Computed values

formula; space group; functional; remark; net magnetic moment [μB/formula unit]
GaSF; P-6m2; PBE; -; 0.00
tetragonal Li2ZnSnTe4; I-42m; r²SCAN+rVV10; -; 0.00
tetragonal V5MnRu2; I4/mmm; r2SCAN; -; 0.04
tetragonal Fe6CuNi; P4/mmm; PBE; another spin order may be lower; 15.98